{"compound": "CaBi2SnO6", "space_group": "R3", "method": "r2SCAN", "atomic volume [Å³ per atom]": 14.8}
{"compound": "CaGe(BO3)2", "space_group": "R-3", "system": "V_B defect", "method": "HSE06", "ε(2+/+) − Ev [eV]": 1.21, "Ec − ε(2+/+) [eV]": 5.49, "ε(+/−) − Ev [eV]": 3.20, "Ec − ε(+/−) [eV]": 3.50, "ε(−/2−) − Ev [eV]": 3.44, "Ec − ε(−/2−) [eV]": 3.26}
{"compound": "IrAgCuGa", "space_group": "F-43m", "method": "HSEsol+SOC", "atomic volume [Å³ per atom]": 13.8}
{"compound": "Mg3RuO6", "space_group": "R-3", "method": "r2SCAN", "compression modulus [GPa]": 143}
{"compound": "tetragonal CuAlS2(101)/tetragonal AlInP2(100) [zincblende (110)]", "method": "r2SCAN+rVV10", "W_sep [J/m2]": 1.12, "minimum distance across the interface d_min [angstrom]": 2.18, "interface dipole [eV]": 0.01}
{"compound": "Eu6TeO12", "space_group": "R-3", "method": "r2SCAN", "europium site moment [μB]": 5.95}
{"compound": "CuMn3Cr8S16", "space_group": "R3m", "method": "HSE06", "computed VBM–CBM gap [eV]": 0.00}
{"compound": "Pt3Zn", "space_group": "Cmmm", "method": "r2SCAN", "unscreened Drude plasma frequency ħω_p [eV]": 7.13, "smallest eigenvalue of the unscreened plasma frequency tensor [eV]": 6.33, "−ε′/ε″ (633 nm)": 0.71, "solar absorptance of an opaque sample [%]": 28, "light transmittance τv of a 10 nm layer [%]": 25, "hyperbolic bandwidth [eV]": 0.00}
{"compound": "Ag2ZnO2", "space_group": "P43212", "method": "r2SCAN", "CBM effective mass [m₀]": 0.45}
{"compound": "YScCF2", "space_group": "P3m1", "method": "r2SCAN", "principal component of the electric field gradient at the carbon site [×10²¹ V/m²]": -0.125, "EFG asymmetry parameter η at the C site": 0.00}
{"compound": "T2-MgAl2C2", "space_group": "P-3m1", "method": "HSE06", "computed Eg^dir [eV]": 3.84}
{"compound": "Ni3Mo2O8(SeO3)", "space_group": "P-1", "method": "r2SCAN+U", "nickel 3d occupation number per atom": 8.2, "band center ε_3d − E_VBM of occupied Ni states [eV]": -2.78, "molybdenum 4d occupation number per atom": 3.3, "band center ε_4d − E_VBM of occupied Mo states [eV]": -4.89, "selenium 4p occupation number per atom": 2.1, "band center ε_4p − E_VBM of occupied Se states [eV]": -4.89}
{"compound": "SnHgSe2", "space_group": "R3m", "system": "ultrathin sheet, 1 layer", "method": "r2SCAN+D3(BJ)", "cleavage energy [J/m2]": 0.33}
{"compound": "Ta3NbW2", "space_group": "P4/mmm", "method": "PBEsol", "remark": "without LO-TO splitting", "highest phonon wavenumber at q = 0 (without LO–TO splitting) [1/cm]": 211}
{"compound": "ZnSnWO6", "space_group": "P-31c", "method": "r2SCAN", "stiffness matrix element C11 [GPa]": 325, "stiffness matrix element C12 [GPa]": 162, "stiffness matrix element C13 [GPa]": 144, "stiffness matrix element C33 [GPa]": 275, "stiffness matrix element C44 [GPa]": 106, "stiffness matrix element C15 [GPa]": 5.8}
{"compound": "Cs2CdVBr6", "space_group": "Fm-3m", "method": "r2SCAN+U+rVV10", "mean-field estimate of the ordering temperature [K]": 3.0, "Weiss temperature [K]": -9.0, "spin-wave bandwidth [meV]": 1.0, "max. magnon speed [km/s]": 0.85}
{"compound": "Ta3S2", "space_group": "I4/mmm", "method": "r2SCAN+rVV10", "Ta–S nearest-neighbor distance [angstrom]": 2.56}
{"compound": "Na2SnO3", "space_group": "C2/c", "method": "r2SCAN", "frequency of the most intense IR-active phonon [1/cm]": 363, "intensity of the strongest IR band [km/mol]": 563, "total intensity of the IR-active modes [km/mol]": 2731, "highest LO frequency of the IR-active modes [1/cm]": 605}
{"compound": "1T-SiTe2", "system": "+1.2% uniaxial strain along [1-100]", "method": "MN15-L", "near-Fermi-level density of states (DOS, window half-width ≈ 0.2 eV) [states/eV per atom]": 0.340, "⟨vF⟩ [10⁵ m/s]": 4.581}
{"compound": "CaCoGa6", "space_group": "P4/mmm", "method": "r2SCAN", "unscreened Drude plasma frequency ħω_p [eV]": 5.21, "smallest eigenvalue of the unscreened plasma frequency tensor [eV]": 4.61, "lowest plasmon energy [eV]": 14.29, "solar absorptance of an opaque sample [%]": 38, "light transmittance τv of a 10 nm layer [%]": 19, "hyperbolic bandwidth [eV]": 0.00}
{"compound": "LiMgMn2GeAs", "space_group": "Pmm2", "method": "r2SCAN", "ρ_calc [g/cm^3]": 4.23, "formation energy with respect to competing phases [meV per atom]": 96, "crystal binding energy relative to isolated atoms [eV atom⁻¹]": 3.19}
{"compound": "NbPt2Zn", "space_group": "P4/mmm", "method": "r2SCAN", "ε″ (interband, 0.5 eV)": 24, "ε″ (interband, 0.75 eV)": 37, "ε″ (interband, 1 eV)": 37, "ε″ (interband, 1.25 eV)": 36, "ε″ (interband, 1.5 eV)": 32, "ε″ (interband, 2 eV)": 24}
{"compound": "SnGe7Te8", "space_group": "R3m", "method": "r2SCAN+rVV10", "shear modulus [GPa]": 27, "Young's modulus [GPa]": 64}
{"compound": "SnGeTe2", "space_group": "R3m", "method": "AMSET without the carriers' screening of phonons (r2SCAN's bands fitted to HSE06's, with spin-orbit coupling)", "electron mobility at 300 K (AMSET) [cm²/(V s)]": 305, "(S²σ)_max (n-type, T = 300 K, AMSET) [μW/(cm K²)]": 36.4, "AMSET thermopower at n = 10¹⁹ cm⁻³ and T = 300 K [uV/K]": -279, "peak dimensionless figure of merit for electron carriers at 300 K with an assumed phonon thermal conductivity κph": 0.72, "AMSET electron mobility along the second-best axis at 300 K [cm²/(V s)]": 319, "Fröhlich scattering rate for electrons in the pristine material at 300 K [per ps]": 15.3}